Calculated properties

When a hydrogen interstitial defect in ZrSi2O6 (C2/c, No. 15) (in the growth limit that most favours this defect) is calculated with r2SCAN with HSE06 band edges (remark: further charges may be stable), the formation energy with Fermi level in mid gap is 1.03 eV.
We ran r2SCAN with HSE06 band edges on magnesium incorporated on the yttrium sublattice in M'-TaYO4 (in the growth limit that most favours this defect) and found that its formation energy with Fermi level in mid gap is 0.49 eV.
We ran r2SCAN with HSE06 band edges on iron incorporated on the lithium sublattice in PrLiO2 (P2_1/c, No. 14) (in the growth limit that most favours this defect) (remark: further charges may be stable) and found that its formation energy with Fermi level in mid gap is 0.75 eV.
We ran r2SCAN with HSE06 band edges on a vacant arsenic site in Cd2Na3AsO6 (C2/m, No. 12) (in the growth limit that most favours this defect) and found that its formation energy with Fermi level in mid gap is 4.48 eV.
We ran r2SCAN+rVV10 with HSE06 band edges on fluorine incorporated on the tellurium sublattice in GaMg2AgTe4 (I-42m, No. 121) (in the growth limit that most favours this defect) (remark: further charges may be stable) and found that its formation energy with Fermi level in mid gap is 2.07 eV.
We ran r2SCAN+rVV10 with HSE06 band edges on silicon incorporated on the germanium sublattice in alpha-GeTe (in the growth limit that most favours this defect) and found that its formation energy with Fermi level in mid gap is 0.69 eV.
We ran r2SCAN with HSE06 band edges on F on O's site in Ca2SnO4 (Pbam) (site 4h at 0.14 0.81 0.5, in the growth that favours it most) and found that its formation energy with Fermi level in mid gap is -0.08 eV.
We ran r2SCAN+rVV10 with HSE06 band edges on aluminum incorporated on the magnesium sublattice in MgSr2As2 (Cmc2_1, No. 36) (in the growth limit that most favours this defect) and found that its formation energy with Fermi level in mid gap is 0.20 eV.